Computed values

Calculations on VCo5 (Cmmm) with r2SCAN meta-GGA yield a density of 8.66 g/cm³, an energy above competing phases of 55 meV/atom, a cohesive energy of 4.71 eV/atom and a states at Fermi level of 0.76 per eV per atom. Calculations on Mg$_{2}$NbGa$_{4}$ (I4/mmm) with r2SCAN meta-GGA yield a reflectance (450 nm) of 54 %, a reflectance (550 nm) of 46 %, a reflectance (633 nm) of 45 % and a reflectance (650 nm) of 45 %. With r2SCAN meta-GGA, we obtain for Ba2Zn4InGe3 (P-4m2) an absorption of a small sphere in water (400 to 700 nm) of 12 μm²/μm³ and an absorption of a small sphere in water (700 to 1350 nm) of 6.9 μm²/μm³. With AM05, we obtain for K$_{5}$BiO$_{5}$ (C2/m) (remark: doubtful: it includes the strain energy of another functional's geometry) a formation energy of -1.25 eV per atom.